Simulation summary

formula & space group & system & method & remark & result \\
\hline
C4GeSi3 & P-4m2 & uniaxially strained by -3% along [001] & r2SCAN & - & lowest optical phonon at the zone centre (negative if imaginary) 219.6 cm⁻¹; mean electronic relative permittivity 6.770; long-wavelength refractive index (mean over directions) 2.602 \\
Ca3CdO4 & Pmmm & -1.5% biaxial strain in the (001) plane & r2SCAN+D3(BJ)-ATM & - & lowest optical phonon at the zone centre (negative if imaginary) 112.7 cm⁻¹; mean electronic relative permittivity 3.923; long-wavelength refractive index (mean over directions) 1.980 \\
RbYSnTe3 & P21/m & - & r2SCAN+rVV10 & - & energy above hull 24 meV/atom; cohesive energy 3.87 eV/atom; density 4.91 g/cm³; formation energy with spin-orbit coupling -1.169 eV/atom \\
Ba7Sr8 & P42/mnm & - & r2SCAN & - & net moment 0.0 μB/atom \\
Ba2PtRhSn4 & Amm2 & - & r2SCAN & - & electrons per atom (filled shells, Sn 5s) 1.5; band centre from the Fermi level (filled shells, Sn 5s) -7.30 eV; electrons per atom (filled shells, Sn 5p) 2.9; band centre from the Fermi level (filled shells, Sn 5p) -2.79 eV \\
Fe3Ti & Fm-3m & - & r2SCAN & - & absorption of a small sphere in water (400 to 700 nm) 11 μm²/μm³; absorption of a small sphere in water (700 to 1350 nm) 5.8 μm²/μm³ \\
Al3Sn2F17 & P-1 & - & r2SCAN & - & shear modulus 40 GPa; Young's modulus 92 GPa \\
Ga5RhSc3 & P-62m & - & r2SCAN & - & field gradient Vzz (Sc) 1.55 ×10²¹ V/m²; field gradient's asymmetry (Sc) 0.79; quadrupole coupling size (Sc) 8.23 MHz; highest NQR line (Sc) 1.65 MHz; field gradient Vzz (Rh) -0.64 ×10²¹ V/m²; field gradient's asymmetry (Rh) 0.00 \\
Ba2Sb2Zn & Ibam & vacant Sb site (Va_Sb), in the growth regime where the defect forms most readily & r2SCAN+rVV10 with HSE06 band edges & further charges may be stable & formation energy with Fermi level in mid gap 1.50 eV \\
Te2O3F2 & P-1 & N on O's site, site 2i at 0.39 0.15 0.07, in the growth that favours it most & r2SCAN+rVV10 with HSE06 band edges & further charges may be stable & formation energy with Fermi level in mid gap 2.66 eV \\
AuBiOS & C2/m & - & r2SCAN with spin–orbit coupling & The undoped crystal's own electrons and holes change the coefficient by 10 μV/K or more up to 10²⁰ per cm³ at 300 K, up to 10²⁰ at 600 K and up to 10²⁰ at 900 K, and the second set's often at heavier doping and lower temperature too. Those values hang on the overlap, and on giving electrons and holes the same relaxation time. r2SCAN can close a real gap. HSE06 gives these bands a gap of 0.03 eV & undoped conductivity over relaxation time (third, 300 K) 3.2 ×10¹⁸ per Ω m s; undoped conductivity over relaxation time (third, 600 K) 3.9 ×10¹⁸ per Ω m s; undoped conductivity over relaxation time (third, 900 K) 4.8 ×10¹⁸ per Ω m s \\
Mg16.5Al13.5Si8.7Na4.8O56.5 glass & - & - & r2SCAN+rVV10 & a learned potential made the glass & mean Born charge (Al) 2.56 e; mean Born charge (Mg) 1.97 e; mean Born charge (Na) 1.09 e; mean Born charge (O) -1.73 e; mean Born charge (Si) 2.93 e \\